[r2SCAN] Nb₆SnSb in Pm3̄: elastic constant (C11) = 285 GPa, elastic constant (C12) = 121 GPa, elastic constant (C44) = 53.6 GPa
[r2SCAN] ZrNi₃P₂ in C2/m: electrons per atom (filled shells, Zr 4d) = 3.2, band centre from the Fermi level (filled shells, Zr 4d) = -3.28 eV, electrons per atom (filled shells, Ni 3d) = 8.8, band centre from the Fermi level (filled shells, Ni 3d) = -2.65 eV, electrons per atom (filled shells, P 3p) = 3.8, band centre from the Fermi level (filled shells, P 3p) = -5.56 eV
[mBJ] NaCaIrH₆ in P4/nmm, (001) in-plane biaxial strain of -0.8%: theoretical band gap = 4.1 eV
[r2SCAN] TaNi₉Ga₂ in P4/mmm: absorption of a small sphere in water (400 to 700 nm) = 13 μm²/μm³, absorption of a small sphere in water (700 to 1350 nm) = 2.3 μm²/μm³
[PBEsol] NaCaCoH₆ in F4̄3m: lowest optical phonon at the zone centre (negative if imaginary) = 191.0 cm⁻¹
[r2SCAN+rVV10] Bi1.75Cr0.25Te3 in R-3m, random alloy: formation energy = -0.3 eV/atom
[r2SCAN+rVV10] ordered Hg₀.₈Cd₀.₂Se in I4̄m2: volume = 29 Å³/atom
[r2SCAN+U] CuMnV4O12 in C2: nearest neighbours (V–O) = 1.65 Å, nearest neighbours (Cu–O) = 1.97 Å, nearest neighbours (Mn–O) = 2.03 Å